Simulation summary

TPSS run on ordered Ba0.25Ca0.75HN (space group I4mm, no. 107) (remark: doubtful: the cell and its end members may not have kept one structure) finished: mixing energy relative to BaHN and CaHN in the I4mm structure = 49.88 meV per atom